Computed values

With PET-MAD-S 1.6 (machine-learned potential), we obtain for BrHIK (space group Pm) a conventional cell volume of 152.0 Å³ and a number of formula units Z of 1. Calculations on BiHgMg2Na7O12Te (space group C2) with r2SCAN yield a cell volume V of 573.1 Å³ and a number of atoms in the cell of 48. Calculations on SSeTe2Ti2 (space group R3m) with rVV10 yield a cell volume V (hexagonal axes) of 445.1 Å³ and a number of atoms in the cell of 18. With r2SCAN, we obtain for CuNiZr4 (space group I422) a cell volume V of 223.7 Å³ and a number of formula units Z of 2. Calculations on Li4Pd3H3 (space group P4/mmm) with r2SCAN yield a unit cell volume (20 atoms) of 209.0 Å³. With PET-OMat-S (machine-learned potential), we obtain for GaAl2BN4 (space group Pm) a cell volume (8 atoms) of 77.26 Å³. With r2SCAN, we obtain for Sr2ZrGeO6 (space group Fm-3m) a unit-cell volume (40 atoms) of 497.8 Å³. With r2SCAN, we obtain for In4Ga3BSb8 (space group P3m1) a volume of the conventional unit cell of 487.7 Å³ and a number of atoms in the cell of 16. Calculations on cadmium pyroborate (Cd2B2O5) (space group P-1) with r2SCANh yield a volume of the conventional unit cell of 209.3 Å³ and a number of atoms in the cell of 18. Calculations on AlLiP3Ta (space group Ama2) with PBEsol yield a conventional cell volume (24 atoms) of 463.4 Å³ and a volume per atom of 19.31 Å³. With r2SCAN+rVV10, we obtain for BaAl2Te4 (space group Fddd) a volume of the conventional unit cell of 7930 Å³ and a number of atoms in the cell of 224. Calculations on Na5O5Sb (space group C2/m) with r2SCAN yield a unit-cell volume of 283.8 Å³ and a number of formula units Z of 2. With r2SCAN, we obtain for AgSe (space group I4/m) a cell volume (16 atoms) of 397.5 Å³ and a volume per atom of 24.85 Å³. Calculations on Bi2Ti3VZr3 (space group P-62m) with HSE12 yield a cell volume V (9 atoms) of 185.7 Å³. With SevenNet-l3i5 (machine-learned potential), we obtain for TiVSiGe (space group Pmm2) (remark: doubtful: it relaxed to a cell whose proportions differ from the given one's by over 8%) a volume of the conventional unit cell (8 atoms) of 120.4 Å³. Calculations on Pt3PdCo4 (space group P4mm) with PBEsol yield a volume of the unit cell (8 atoms) of 102.6 Å³ and a volume per atom of 12.82 Å³. With rev-vdW-DF2, we obtain for nitrogen(IV) oxide (NO2) (space group C2221) a cell volume of 320.4 Å³ and a number of formula units Z of 8. With r2SCAN, we obtain for CuN2V (space group I-42d) a volume of the conventional unit cell (Z = 4) of 173.8 Å³ and a volume per atom of 10.86 Å³. Calculations on HfPbSe3 (space group P-1) with PET-MAD-S 1.6 (machine-learned potential) yield a volume of the conventional unit cell of 286.8 Å³, a number of atoms in the cell of 10 and a volume per atom of 28.68 Å³. With r2SCAN, we obtain for ScSbO3 (space group Pmmn) a cell volume (Z = 2) of 131.6 Å³. With rev-vdW-DF2, we obtain for Eu (space group Im-3m) a conventional cell volume of 78.12 Å³ and a number of atoms in the cell of 2. With GFN1-xTB (tight binding), we obtain for AgI (space group Fm-3m) a volume of the conventional unit cell (Z = 4) of 231.4 Å³. With PBEsol, we obtain for RuSb (space group Pnma) a unit cell volume (8 atoms) of 145.1 Å³ and a volume per atom of 18.14 Å³. Calculations on LiCdMnF6 (space group C2/c) with PBE+U yield a cell volume V of 461.9 Å³, a number of atoms in the cell of 36 and a volume per atom of 12.83 Å³.